Bi₂Te₂Se/In2Se3-oct vdW heterojunction / r²SCAN+rVV10 / interfacial binding energy (Eb) 13.92 meV Å⁻² / interfacial distance 3.475 Å / interface dipole barrier -0.216 eV
lithium manganese zinc oxide LiMn₃Zn₂O₈ in C2/c / PBE+U / E_f -1.96 eV/atom
(110)-oriented AgAlTeSe surface in Cc, terminated by Se over Al, from the bulk band edges / HSE06 / surface electron affinity 3.87 eV
CsNaFe₉(PO₄)₆F₂ in P-1 / r²SCAN+U / main component Vzz of the EFG tensor at Cs -7.14 ×10²¹ V/m² / Cs-site field-gradient asymmetry parameter 0.54 / magnitude of CQ(Cs) 0.592 MHz / position of the highest-frequency peak in the cesium NQR spectrum 0.123 MHz / main component Vzz of the EFG tensor at Na 0.90 ×10²¹ V/m² / Na-site field-gradient asymmetry parameter 0.78
Cm₂Ta₂O₇Cl₂ in C2/m / r²SCAN / absolute local spin moment on curium including SOC 6.26 μ_B
Cd2TeS in R3m, electrons / r²SCAN + SOC (remark: The undoped crystal's own electrons and holes change the coefficient by 10 μV/K or more up to 10¹⁸ per cm³ at 600 K and up to 10¹⁹ at 900 K, and the second set's often at heavier doping and lower temperature too. Those values hang on the gap, and on giving electrons and holes the same relaxation time. r2SCAN usually makes a gap too narrow. HSE06 gives these bands a gap of 0.59 eV) / Seebeck coefficient at 600 K and a carrier concentration of 1e+18 cm⁻³ -164 μV K⁻¹ / Seebeck coefficient at 600 K and a carrier concentration of 1e+19 cm⁻³ -144 μV K⁻¹ / Seebeck coefficient at 600 K and a carrier concentration of 1e+20 cm⁻³ -53 μV K⁻¹
lanthanum magnesium gold germanide La₂MgAu₃Ge₄ in P-4m2 / r²SCAN / main component Vzz of the EFG tensor at La 6.11 ×10²¹ V/m² / La-site field-gradient asymmetry parameter 0.21 / magnitude of CQ(La) 30.4 MHz / position of the highest-frequency peak in the lanthanum NQR spectrum 6.49 MHz / main component Vzz of the EFG tensor at Mg -1.01 ×10²¹ V/m² / Mg-site field-gradient asymmetry parameter 0.00
CoRhSn₄ intermetallic in I4/mcm / r²SCAN / calculated E_gap 0.00 eV
CeMn₂Ge₄O₁₂ in P4/nbm / r²SCAN+U / atomic volume 12.6 A^3/atom
Nb₂Ru₃Sn₂ intermetallic in R3m, T = 600 K / r²SCAN / lattice thermal conductivity 5.1 W/(m·K) / κ_lat without phonon-isotope scattering 5.2 W/(m·K) / phonon thermal conductivity for a grain size of 100 nm 3.8 W/(m·K) / lattice thermal diffusivity (D_lat) 2.2 mm²/s / isochoric heat capacity Cv 2.33 MJ/(m³ K) / heat-capacity-weighted anharmonic phonon linewidth as a percentage of frequency 1.0
tungsten molybdenum oxide WMo₂O₆ in P4₂/mnm, T = 300 K / r²SCAN+U / median mean free path of heat carriers 120 nm / median speed of heat-carrying phonons 3.0 km/s / κ-weighted median phonon relaxation time 34 ps
K₂Na₂P₄O₁₂·2H₂O in P-1 / r²SCAN shifted to the HSE06 gap / static index of refraction (electronic only) 1.50 / high-frequency relative permittivity 2.25 / RI at 589 nm 1.51 / static electronic birefringence 0.014 / birefringence (λ = 589 nm) 0.014 / reciprocal dispersive power 83